Simulation summary

BaPd<sub>2</sub>Pt [R-3m] was studied in r2SCAN, where its energy of formation equals -0.55 eV per atom.
Within PBEsol+SOC, WMo3 [C2/m] is found to have a density of states within about 0.4 eV of the Fermi level of 0.628 states/eV per atom.
Fe<sub>5</sub>Ge [Cmmm] was studied in r2SCAN, where its states at the Fermi level equals 0.54 per eV per atom.
BaCa<sub>2</sub>YAu<sub>4</sub> [R-3m] was studied in r2SCAN, where its bulk modulus equals 41 GPa.
Within r2SCAN, Cu<sub>6</sub>AgGa<sub>6</sub> [Immm] is found to have a states at the Fermi level of 0.28 per eV per atom.
Mg<sub>8</sub>Mn<sub>3</sub>O<sub>11</sub> [R-3m] was studied in r2SCAN+U and HSE06, where its static permittivity equals 12.5.
ScNbFe<sub>4</sub> [F-43m] was studied in r2SCAN + SOC, where its orbital moments (spins along a, Sc) equals -0.004 μB, its orbital moments (spins along a, Nb) equals -0.017 μB and its orbital moments (spins along a, Fe) equals 0.038 μB.
Within r2SCAN, ScFeNiAl [F-43m] is found to have an electrons per atom (filled shells, Sc 3d) of 2.0, a band centre from the Fermi level (filled shells, Sc 3d) of -2.20 eV, an electrons per atom (filled shells, Fe 3d) of 6.9, a band centre from the Fermi level (filled shells, Fe 3d) of -2.05 eV, an electrons per atom (filled shells, Ni 3d) of 8.9 and a band centre from the Fermi level (filled shells, Ni 3d) of -2.08 eV.
Within r2SCAN+rVV10 with HSE06 band edges, Se on the Cd site in Cd<sub>3</sub>BeSe<sub>4</sub> [P-43m] (growth conditions giving the lowest defect formation energy) is found to have a formation energy with Fermi level in mid gap of 1.31 eV.
Holes in the valence band of BaGaSnH [P3m1] was studied in r2SCAN + SOC (remark: The undoped crystal's own electrons and holes change the coefficient by 10 μV/K or more up to 10¹⁸ per cm³ at 600 K and up to 10¹⁹ at 900 K, and the second set's often at heavier doping and lower temperature too. Those values hang on the gap, and on giving electrons and holes the same relaxation time. r2SCAN usually makes a gap too narrow. HSE06 gives these bands a gap of 0.69 eV), where its Seebeck coefficient at 900 K (doping 1e+18 per cm³) equals 39 μV/K, its Seebeck coefficient at 900 K (doping 1e+19 per cm³) equals 291 μV/K, its Seebeck coefficient at 900 K (doping 1e+20 per cm³) equals 168 μV/K and its Seebeck coefficient at 900 K (doping 1e+21 per cm³) equals 94 μV/K.
Within r2SCAN+rVV10 with HSE06 band edges, a Li substitutional on Hg in HgCd<sub>2</sub>Te<sub>3</sub> [Cmc2<sub>1</sub>] is found to have a transition level above valence band (0/-1) of 0.04 eV and a transition level below conduction band (0/-1) of 1.02 eV.
Within r2SCAN+rVV10, La<sub>2</sub>ZnSe<sub>4</sub> [Fd-3m] (at a temperature of 300 K) is found to have a median free path (heat carriers) of 16 nm, a median speed (heat carriers) of 1.7 km/s and a median lifetime (heat carriers) of 8.7 ps.
A C substitutional on As in CuGa<sub>2</sub>AsSe<sub>2</sub> [I-4m2] was studied in HSE06, where its transition level above valence band (0/-1) equals 0.05 eV and its transition level below conduction band (0/-1) equals 0.83 eV.
CrTaF<sub>6</sub> [Fm-3m] was studied in HSE06, where its calculated band gap equals 0.90 eV.
Within r2SCAN, Sc<sub>5</sub>Ir<sub>6</sub>Zn [Immm] is found to have a states at Fermi level with spin-orbit coupling of 0.27 per eV per atom and a cohesive energy with spin-orbit coupling of 5.95 eV/atom.
MgPdZn [Cmcm] was studied in r2SCAN, where its nearest neighbours (Pd–Zn) equals 2.65 Å and its nearest neighbours (Mg–Pd) equals 2.71 Å.